First-principles data

Within LDA, BeZn5S3Te3 (space group P3m1, #156) (remark: doubtful: the gap is so narrow that the bands may be crossed or inverted) is found to have a computed E_gap of 0.1 eV.
KNa2Ag2Br5 (space group C2/m, #12) was studied in HSE06, where its computed E_gap equals 3.6 eV.
cesium hexafluorohafnate (space group P-3m1, #164) was studied in r2SCAN0, where its computed E_gap equals 10.9 eV.
Within HSE06, Ba3SiAs4 (space group Pnma) is found to have a computed E_gap of 1.6 eV.